First-principles data

Crystal; Space group; Method; Result
PtCuIn; P4/nmm; DFT-r2SCAN; "Pt 5d projected DOS at the Fermi level (states/eV per Pt atom) 0.27; Cu 3d projected DOS at the Fermi level (states/eV per Cu atom) 0.13; In 5s projected DOS at the Fermi level (states/eV per In atom) 0.16; In 5p projected DOS at the Fermi level (states/eV per In atom) 0.32"
LaCo2In; Pmma; DFT-r2SCAN; "La 5d projected DOS at the Fermi level (states/eV per La atom) 0.85; La 4f projected DOS at the Fermi level (states/eV per La atom) 0.087; Co 3d projected DOS at the Fermi level (states/eV per Co atom) 0.57; In 5s projected DOS at the Fermi level (states/eV per In atom) 0.058; In 5p projected DOS at the Fermi level (states/eV per In atom) 0.49"
HfFeSn; Cmcm; DFT-r2SCAN; "Hf 5d projected DOS at the Fermi level (states/eV per Hf atom) 0.40; Fe 3d projected DOS at the Fermi level (states/eV per Fe atom) 0.94; Sn 5s projected DOS at the Fermi level (states/eV per Sn atom) 0.028; Sn 5p projected DOS at the Fermi level (states/eV per Sn atom) 0.16"
NbMnP2; Pnma; DFT-r2SCAN; "Nb 4d projected DOS at the Fermi level (states/eV per Nb atom) 0.46; Mn 3d projected DOS at the Fermi level (states/eV per Mn atom) 0.49; P 3p projected DOS at the Fermi level (states/eV per P atom) 0.059"
Ag5Au6Ga; Immm; DFT-r2SCAN; "Ag 4d projected DOS at the Fermi level (states/eV per Ag atom) 0.047; Au 5d projected DOS at the Fermi level (states/eV per Au atom) 0.088; Ga 4s projected DOS at the Fermi level (states/eV per Ga atom) 0.14; Ga 4p projected DOS at the Fermi level (states/eV per Ga atom) 0.51"
YScNiRu; F-43m; DFT-r2SCAN; "Y 4d projected DOS at the Fermi level (states/eV per Y atom) 0.26; Sc 3d projected DOS at the Fermi level (states/eV per Sc atom) 0.23; Ni 3d projected DOS at the Fermi level (states/eV per Ni atom) 0.34; Ru 4d projected DOS at the Fermi level (states/eV per Ru atom) 0.25"
SrY3V4O16; P-4m2; DFT-r2SCAN; "Sr 4d projected DOS at the Fermi level (states/eV per Sr atom) 0.017; Y 4d projected DOS at the Fermi level (states/eV per Y atom) 0.010; V 3d projected DOS at the Fermi level (states/eV per V atom) 0.006; O 2p projected DOS at the Fermi level (states/eV per O atom) 0.49"
La3MgO; Pmmm; r2SCAN+rVV10; "La 5d projected DOS at the Fermi level (states/eV per La atom) 1.10; La 4f projected DOS at the Fermi level (states/eV per La atom) 0.13; O 2p projected DOS at the Fermi level (states/eV per O atom) 0.075"
Am4O3Br4; Pmm2; r2SCAN+rVV10; "Am 6d projected DOS at the Fermi level (states/eV per Am atom) 0.087; Am 5f projected DOS at the Fermi level (states/eV per Am atom) 1.49; O 2p projected DOS at the Fermi level (states/eV per O atom) 0.12; Br 4p projected DOS at the Fermi level (states/eV per Br atom) 0.053"
Mg7Ga2Al2; P-1; DFT-r2SCAN; "Ga 4s projected DOS at the Fermi level (states/eV per Ga atom) 0.080; Ga 4p projected DOS at the Fermi level (states/eV per Ga atom) 0.48; Al 3p projected DOS at the Fermi level (states/eV per Al atom) 0.48"
Mn3Ir; Pmmn; DFT-r2SCAN; "Mn 3d projected DOS at the Fermi level (states/eV per Mn atom) 0.39; Ir 5d projected DOS at the Fermi level (states/eV per Ir atom) 0.35"
Pd9Ga2Te; P4/mmm; DFT-r2SCAN; "Pd 4d projected DOS at the Fermi level (states/eV per Pd atom) 0.71; Ga 4s projected DOS at the Fermi level (states/eV per Ga atom) 0.13; Ga 4p projected DOS at the Fermi level (states/eV per Ga atom) 0.085; Te 5s projected DOS at the Fermi level (states/eV per Te atom) 0.048; Te 5p projected DOS at the Fermi level (states/eV per Te atom) 0.61"
tetragonal CrB; I41/amd; DFT-r2SCAN; "Cr 3d projected DOS at the Fermi level (states/eV per Cr atom) 0.87; B 2p projected DOS at the Fermi level (states/eV per B atom) 0.066"
Pd6AuSb2; C2/m; DFT-r2SCAN; "Pd 4d projected DOS at the Fermi level (states/eV per Pd atom) 0.32; Au 5d projected DOS at the Fermi level (states/eV per Au atom) 0.12; Sb 5s projected DOS at the Fermi level (states/eV per Sb atom) 0.17; Sb 5p projected DOS at the Fermi level (states/eV per Sb atom) 0.40"
Ba2Mg6CuZn; Fm-3m; DFT-r2SCAN; "Ba 5d projected DOS at the Fermi level (states/eV per Ba atom) 0.71; Cu 3d projected DOS at the Fermi level (states/eV per Cu atom) 0.047; Zn 3d projected DOS at the Fermi level (states/eV per Zn atom) 0.005"
Sr6CuAu2; Pnnm; DFT-r2SCAN; "Sr 4d projected DOS at the Fermi level (states/eV per Sr atom) 0.54; Cu 3d projected DOS at the Fermi level (states/eV per Cu atom) 0.027; Au 5d projected DOS at the Fermi level (states/eV per Au atom) 0.019"
Ta2MoTe6; Cm; r2SCAN+rVV10; "Ta 5d projected DOS at the Fermi level (states/eV per Ta atom) 1.08; Mo 4d projected DOS at the Fermi level (states/eV per Mo atom) 1.28; Te 5s projected DOS at the Fermi level (states/eV per Te atom) 0.012; Te 5p projected DOS at the Fermi level (states/eV per Te atom) 0.21"
VMo2Rh3; Cmmm; DFT-r2SCAN; "V 3d projected DOS at the Fermi level (states/eV per V atom) 0.98; Mo 4d projected DOS at the Fermi level (states/eV per Mo atom) 0.67; Rh 4d projected DOS at the Fermi level (states/eV per Rh atom) 0.35"
Sr3Ag2Ge3; Cmcm; DFT-r2SCAN; "Sr 4d projected DOS at the Fermi level (states/eV per Sr atom) 0.37; Ag 4d projected DOS at the Fermi level (states/eV per Ag atom) 0.068; Ge 4s projected DOS at the Fermi level (states/eV per Ge atom) 0.011; Ge 4p projected DOS at the Fermi level (states/eV per Ge atom) 0.67"
Ca6PtTe2; P-62m; r2SCAN+rVV10; "Ca 3d projected DOS at the Fermi level (states/eV per Ca atom) 0.41; Pt 5d projected DOS at the Fermi level (states/eV per Pt atom) 0.094; Te 5s projected DOS at the Fermi level (states/eV per Te atom) 0.009; Te 5p projected DOS at the Fermi level (states/eV per Te atom) 0.059"
Ca3MgIr3; Cmcm; DFT-r2SCAN; "Ca 3d projected DOS at the Fermi level (states/eV per Ca atom) 0.12; Ir 5d projected DOS at the Fermi level (states/eV per Ir atom) 0.35"
Ta5P3; Pnma; DFT-r2SCAN; "Ta 5d projected DOS at the Fermi level (states/eV per Ta atom) 0.63; P 3p projected DOS at the Fermi level (states/eV per P atom) 0.091"
Ba2Pt4SnGe3; P-4m2; DFT-r2SCAN; "Ba 5d projected DOS at the Fermi level (states/eV per Ba atom) 0.45; Pt 5d projected DOS at the Fermi level (states/eV per Pt atom) 0.31; Sn 5s projected DOS at the Fermi level (states/eV per Sn atom) 0.044; Sn 5p projected DOS at the Fermi level (states/eV per Sn atom) 0.45; Ge 4s projected DOS at the Fermi level (states/eV per Ge atom) 0.051; Ge 4p projected DOS at the Fermi level (states/eV per Ge atom) 0.51"
Pd8Zn2Se; P4/mmm; DFT-r2SCAN; "Pd 4d projected DOS at the Fermi level (states/eV per Pd atom) 0.63; Zn 3d projected DOS at the Fermi level (states/eV per Zn atom) 0.012; Se 4p projected DOS at the Fermi level (states/eV per Se atom) 0.37"